DFT results

Task: estimate the MACE-MPA-0 (machine-learned potential) result for LiCaHfNbO6 [F-43m].
Answer: cell volume V (40 atoms) 530.8 Å³ and volume per atom 13.27 Å³

Task: estimate the r²SCAN+rVV10 result for K4ZnP2 [R-3m].
Answer: cell volume V (hexagonal axes) 703.1 Å³, number of atoms in the cell 21 and volume per atom 33.48 Å³

Q: What does PET-OMat-S (machine-learned potential) give for V4SbSe8 [F-43m]?
A: The cell volume V is 1133 Å³ and the number of atoms in the cell is 52.

Task: estimate the PBEsol result for V8Pd [I4/mmm].
Answer: cell volume V 235.6 Å³ and number of formula units Z 2

Q: What does r²SCAN+rVV10 give for Cs3As7 [P2_1/m]?
A: The cell volume V is 752.4 Å³ and the number of formula units Z is 2.

Task: estimate the r²SCAN result for Hf2Pb [I4/mmm].
Answer: cell volume V 134.5 Å³, number of formula units Z 2 and volume per atom 22.42 Å³

Q: What does r²SCAN+U give for Ac2Cu2O5 [Ima2]?
A: The cell volume V (Z = 4) is 509.0 Å³ and the volume per atom is 14.14 Å³.

Q: What does HSE06 give for CaAuF5 [P-1]?
A: The cell volume V is 130.2 Å³ and the number of formula units Z is 1.

Q: What does SevenNet-l3i5+D3(BJ) (machine-learned potential) give for TlKCdO2 [I4mm] (remark: doubtful: it relaxed to a cell whose proportions differ from the given one's by over 8%)?
A: The cell volume V (10 atoms) is 220.1 Å³.

Task: estimate the LDA result for RhGa3 [P42/mnm].
Answer: cell volume V (16 atoms) 265.9 Å³

Task: estimate the PBEsol result for ScMnGe [I4/mmm].
Answer: cell volume V 191.7 Å³, number of formula units Z 4 and volume per atom 15.97 Å³

Q: What does PBE+D3 give for CdI2-type zirconium diselenide?
A: The cell volume V (3 atoms) is 72.96 Å³ and the volume per atom is 24.32 Å³.